Calculations on tetragonal TiNbPd in P4/nmm, no. 129 with r²SCAN yield an energy above hull of 16 meV/atom, a cohesive energy of 5.43 eV/atom, a states at Fermi level of 0.89 per eV per atom, an unenhanced Sommerfeld coefficient of 6.30 mJ/(mol K²) and a density of 8.33 g/cm³.
With r²SCAN, we obtain for MnFe3Ga in P21/m an energy above hull of 82 meV/atom, a cohesive energy of 4.05 eV/atom, a states at Fermi level of 0.53 per eV per atom, an unenhanced Sommerfeld coefficient of 6.20 mJ/(mol K²) and a density of 7.69 g/cm³.
With r²SCAN, we obtain for inverse Heusler Fe2RuSi an energy above hull of 33 meV/atom, a cohesive energy of 5.39 eV/atom, a states at Fermi level of 0.47 per eV per atom, an unenhanced Sommerfeld coefficient of 4.40 mJ/(mol K²) and a density of 8.36 g/cm³.
Calculations on monoclinic Y2Mg3Cu2 in C2/m, no. 12 with r²SCAN yield an energy above hull of 21 meV/atom, a cohesive energy of 3.19 eV/atom, a states at Fermi level of 0.65 per eV per atom, an unenhanced Sommerfeld coefficient of 10.71 mJ/(mol K²) and a density of 4.10 g/cm³.
With r²SCAN, we obtain for Ca2MgAu2 in C2/m an energy above hull of 42 meV/atom, a cohesive energy of 3.25 eV/atom, a states at Fermi level of 0.50 per eV per atom, an unenhanced Sommerfeld coefficient of 5.85 mJ/(mol K²), a density of 6.69 g/cm³ and a formation energy with spin-orbit coupling of -0.725 eV/atom.
Calculations on tetragonal Pd4Zn2GaSn in P4/mmm, no. 123 with r²SCAN yield an energy above hull of 57 meV/atom, a cohesive energy of 3.71 eV/atom, a states at Fermi level of 0.37 per eV per atom, an unenhanced Sommerfeld coefficient of 6.96 mJ/(mol K²), a density of 10.27 g/cm³ and a formation energy with spin-orbit coupling of -0.526 eV/atom.
With r²SCAN+rVV10, we obtain for rhombohedral Ba4O3 in R-3m, no. 166 an energy above hull of 44 meV/atom, a cohesive energy of 4.88 eV/atom, a states at Fermi level of 0.40 per eV per atom, an unenhanced Sommerfeld coefficient of 6.51 mJ/(mol K²) and a density of 5.50 g/cm³.
With r²SCAN, we obtain for Ni3Cu2Zn4 in C2/m an energy above hull of 54 meV/atom, a cohesive energy of 3.22 eV/atom, a states at Fermi level of 0.40 per eV per atom, an unenhanced Sommerfeld coefficient of 8.55 mJ/(mol K²) and a density of 8.84 g/cm³.
With r²SCAN, we obtain for tetragonal LaNi4As3 in P4/mmm, no. 123 an energy above hull of 81 meV/atom, a cohesive energy of 4.50 eV/atom, a states at Fermi level of 0.77 per eV per atom, an unenhanced Sommerfeld coefficient of 14.48 mJ/(mol K²) and a density of 7.79 g/cm³.
Calculations on tetragonal FeIr8 in I4/mmm, no. 139 with r²SCAN yield an energy above hull of 38 meV/atom, a cohesive energy of 6.88 eV/atom, a states at Fermi level of 0.87 per eV per atom, an unenhanced Sommerfeld coefficient of 18.45 mJ/(mol K²), a density of 20.98 g/cm³ and a formation energy with spin-orbit coupling of -0.033 eV/atom.
With r²SCAN, we obtain for hexagonal Hf2Fe3Ir in P63/mmc, no. 194 an energy above hull of 38 meV/atom, a cohesive energy of 6.08 eV/atom, a states at Fermi level of 0.53 per eV per atom, an unenhanced Sommerfeld coefficient of 7.50 mJ/(mol K²), a density of 13.36 g/cm³ and a formation energy with spin-orbit coupling of -0.453 eV/atom.
Calculations on La2AuAl in P21/m with r²SCAN yield an energy above hull of 67 meV/atom, a cohesive energy of 4.34 eV/atom, a states at Fermi level of 0.66 per eV per atom, an unenhanced Sommerfeld coefficient of 6.24 mJ/(mol K²), a density of 7.29 g/cm³ and a formation energy with spin-orbit coupling of -0.638 eV/atom.
With r²SCAN, we obtain for cubic Mg4PtZn in F-43m, no. 216 an energy above hull of 39 meV/atom, a cohesive energy of 2.75 eV/atom, a states at Fermi level of 0.35 per eV per atom, an unenhanced Sommerfeld coefficient of 4.98 mJ/(mol K²), a density of 5.26 g/cm³ and a formation energy with spin-orbit coupling of -0.402 eV/atom.
Calculations on tetragonal CoNi4Ga5 in P4/mmm, no. 123 with r²SCAN yield an energy above hull of 49 meV/atom, a cohesive energy of 4.08 eV/atom, a states at Fermi level of 0.39 per eV per atom, an unenhanced Sommerfeld coefficient of 9.1 mJ/(mol K²) and a density of 8.98 g/cm³.
With r²SCAN, we obtain for CaRuPF in P4/nmm an energy above hull of 0.0 meV/atom, a cohesive energy of 5.40 eV/atom, a states at Fermi level of 0.27 per eV per atom, an unenhanced Sommerfeld coefficient of 2.52 mJ/(mol K²) and a density of 5.02 g/cm³.
Calculations on ZrCo4Al in F-43m with r²SCAN yield an energy above hull of 79 meV/atom, a cohesive energy of 4.96 eV/atom, a states at Fermi level of 1.18 per eV per atom, an unenhanced Sommerfeld coefficient of 16.68 mJ/(mol K²) and a density of 7.52 g/cm³.
With r²SCAN, we obtain for orthorhombic ZrTi4In in Cmmm, no. 65 an energy above hull of 35 meV/atom, a cohesive energy of 4.59 eV/atom, a states at Fermi level of 0.92 per eV per atom, an unenhanced Sommerfeld coefficient of 13.08 mJ/(mol K²) and a density of 5.80 g/cm³.
With r²SCAN, we obtain for cubic YCoGa3 in Pm-3m, no. 221 an energy above hull of 70 meV/atom, a cohesive energy of 3.94 eV/atom, a states at Fermi level of 0.34 per eV per atom, an unenhanced Sommerfeld coefficient of 3.95 mJ/(mol K²) and a density of 7.13 g/cm³.
Calculations on orthorhombic Ti6Ru5Ir in Immm, no. 71 with r²SCAN yield an energy above hull of 0.0 meV/atom, a cohesive energy of 6.42 eV/atom, a states at Fermi level of 0.24 per eV per atom, an unenhanced Sommerfeld coefficient of 6.8 mJ/(mol K²), a density of 9.43 g/cm³ and a formation energy with spin-orbit coupling of -0.864 eV/atom.
With r²SCAN, we obtain for rhombohedral ScZrN2 in R-3m, no. 166 an energy above hull of 11 meV/atom, a cohesive energy of 6.92 eV/atom, a states at Fermi level of 0.24 per eV per atom, an unenhanced Sommerfeld coefficient of 2.28 mJ/(mol K²) and a density of 5.82 g/cm³.
Calculations on monoclinic Eu11Zn6Sb12 in C2/m, no. 12 with r²SCAN+rVV10 yield an energy above hull of 0.0 meV/atom, a cohesive energy of 3.39 eV/atom, a states at Fermi level of 0.17 per eV per atom, an unenhanced Sommerfeld coefficient of 11.6 mJ/(mol K²), a density of 7.09 g/cm³ and a formation energy with spin-orbit coupling of -0.974 eV/atom.
Calculations on monoclinic Mn3Al4Si2 in C2, no. 5 with r²SCAN yield an energy above hull of 95 meV/atom, a cohesive energy of 3.92 eV/atom, a states at Fermi level of 0.42 per eV per atom, an unenhanced Sommerfeld coefficient of 8.82 mJ/(mol K²) and a density of 4.69 g/cm³.
Calculations on monoclinic Y2AgIn2 in C2/m, no. 12 with r²SCAN yield an energy above hull of 22 meV/atom, a cohesive energy of 3.72 eV/atom, a states at Fermi level of 0.53 per eV per atom, an unenhanced Sommerfeld coefficient of 6.20 mJ/(mol K²) and a density of 6.70 g/cm³.
Calculations on hexagonal CaNi4Cu in P-6m2, no. 187 with r²SCAN yield an energy above hull of 0.0 meV/atom, a cohesive energy of 4.19 eV/atom, a states at Fermi level of 0.67 per eV per atom, an unenhanced Sommerfeld coefficient of 9.48 mJ/(mol K²) and a density of 6.90 g/cm³.
Calculations on La8SnBi4Te3 in R-3m with r²SCAN+rVV10 yield an energy above hull of 7 meV/atom, a cohesive energy of 4.93 eV/atom, a states at Fermi level of 0.33 per eV per atom, an unenhanced Sommerfeld coefficient of 12.3 mJ/(mol K²), a density of 7.19 g/cm³ and a formation energy with spin-orbit coupling of -1.485 eV/atom.
Calculations on rhombohedral Cr4SnTe8 in R-3m, no. 166 with r²SCAN+rVV10 yield an energy above hull of 56 meV/atom, a cohesive energy of 3.30 eV/atom, a states at Fermi level of 0.37 per eV per atom, an unenhanced Sommerfeld coefficient of 11.2 mJ/(mol K²), a density of 5.99 g/cm³ and a formation energy with spin-orbit coupling of -0.345 eV/atom.
With r²SCAN, we obtain for Ba2Cu3Ge5 in Ibam an energy above hull of 51 meV/atom, a cohesive energy of 3.86 eV/atom, a states at Fermi level of 0.31 per eV per atom, an unenhanced Sommerfeld coefficient of 7.4 mJ/(mol K²) and a density of 6.73 g/cm³.
Calculations on orthorhombic Lu2ReC2 in Pnma, no. 62 with r²SCAN yield an energy above hull of 0.0 meV/atom, a cohesive energy of 6.87 eV/atom, a states at Fermi level of 0.32 per eV per atom, an unenhanced Sommerfeld coefficient of 3.75 mJ/(mol K²), a density of 12.11 g/cm³ and a formation energy with spin-orbit coupling of -0.578 eV/atom.
With r²SCAN, we obtain for hexagonal ZrSnS2 in P63/mmc, no. 194 an energy above hull of 132 meV/atom, a cohesive energy of 4.93 eV/atom, a states at Fermi level of 0.34 per eV per atom, an unenhanced Sommerfeld coefficient of 3.20 mJ/(mol K²), a density of 4.81 g/cm³ and a formation energy with spin-orbit coupling of -1.209 eV/atom.
With r²SCAN, we obtain for cubic SrNi4Sn12 in Im-3, no. 204 an energy above hull of 40 meV/atom, a cohesive energy of 3.67 eV/atom, a states at Fermi level of 0.43 per eV per atom, an unenhanced Sommerfeld coefficient of 17.3 mJ/(mol K²), a density of 7.42 g/cm³ and a formation energy with spin-orbit coupling of -0.164 eV/atom.
With r²SCAN, we obtain for tetragonal YZrGa in I4/mmm, no. 139 an energy above hull of 17 meV/atom, a cohesive energy of 4.74 eV/atom, a states at Fermi level of 0.81 per eV per atom, an unenhanced Sommerfeld coefficient of 5.70 mJ/(mol K²) and a density of 5.82 g/cm³.
With r²SCAN, we obtain for orthorhombic Sr3Ni6Sb4P2 in Immm, no. 71 an energy above hull of 63 meV/atom, a cohesive energy of 4.02 eV/atom, a states at Fermi level of 0.63 per eV per atom, an unenhanced Sommerfeld coefficient of 22.2 mJ/(mol K²), a density of 6.68 g/cm³ and a formation energy with spin-orbit coupling of -0.673 eV/atom.